## (11-20)-oriented Zn2BiSbO6 surface (space group R3, No. 146), outermost layer O, subsurface 2 O and BiZn2Sb, from the bulk band edges
r²SCAN results
surface ionisation energy: 6.71 eV